Simulation summary

Formula, Space group, Method, Unit-cell volume (Z = 2) [Å³]
Y3Mn6Pb5, Immm, DFT-PBE, 598.6